First-principles data

Formula, Symmetry, Case, Functional, Remark, Result
Pt-Cu-Ga compound Pt2CuGa, P4/mmm, -, DFT-r2SCAN, -, C11 306 GPa; C12 166 GPa; C13 177 GPa; C33 267 GPa; C44 85.5 GPa; C66 114 GPa
Ag3P11 (silver phosphide), Cm, -, DFT-r2SCAN, -, ν of the strongest IR band 432 1/cm; intensity of the strongest IR band 64.1 km/mol; total integrated IR intensity 465 km/mol; highest polar LO phonon frequency 482 1/cm
Mg3PN, R-3c, -, DFT-r2SCAN, -, electron effective mass mn* (density of states) 0.72 m₀; effective DOS Nc (T = 300 K) 1.5e+19 cm^-3; energy separation to the next conduction band 0.00 eV; hole eff. mass 0.48 m₀; hole DOS mass mdh 0.52 m₀; effective valence band density of states (300 K) 9.4e+18 cm^-3
TbFe2Ge2, I4/mmm, -, DFT-r2SCAN, -, product of resistivity and electron mean free path along the least favourable axis 20.4 ×10⁻¹⁶ Ω m²; transport spin polarization Pt 64 %
AgRbK2OI2, I4mm, -, DFT (LDA), -, formation energy per atom -1.26 eV/atom
Sr2Mg2Ag15, R-3m, -, DFT-r2SCAN, -, unscreened free-electron (Drude) plasma energy 5.84 eV; lowest principal unscreened plasma frequency 5.64 eV; first (lowest) plasmon energy 7.41 eV; quasi-static Q_LSPR (−ε1/ε2) at 633 nm 3.8; solar absorptance at zero transmittance 13 %; T_vis of a 10 nm film 50 %
Gd2CF2, P-3m1, -, r²SCAN and HSE06, -, ν of the strongest IR band 193 1/cm; intensity of the strongest IR band 2925 km/mol; total integrated IR intensity 5848 km/mol; highest polar LO phonon frequency 562 1/cm
Ni-Cu-Sn compound Ni2CuSn, I4/mmm, -, DFT-HSE06, doubtful: it relaxed to a cell whose proportions differ from the given one's by over 8%, lowest zone-center optical phonon frequency (negative if imaginary) 155.3 1/cm
Ca-La-Zn compound Ca3LaZn4, P4/mmm, -, DFT-r2SCAN, -, position of the reflectivity dip 610 nm; dip reflectivity R_dip 56 %
LaVO3 (lanthanum vanadium oxide), P21/c, -, r²SCAN+U, -, minimum vanadium–oxygen bond distance d_min 1.98 Å; minimum lanthanum–oxygen bond distance d_min 2.39 Å
GeC, R-3m, -1% isotropic strain within the (0001) plane, DFT-r2SCAN, -, strain-induced change in total energy 3.763 meV/atom; half-trace of the in-plane stress tensor (compression negative) -4.830 GPa
Ca-La-Pd-Zn compound Ca3LaPd2Zn4, C2, -, HISS, -, DOS within ~0.4 eV of EF 0.403 states/eV per atom; alloy formation enthalpy from the Immm parent compounds Ca2PdZn2 and La2PdZn2 2.665 meV/atom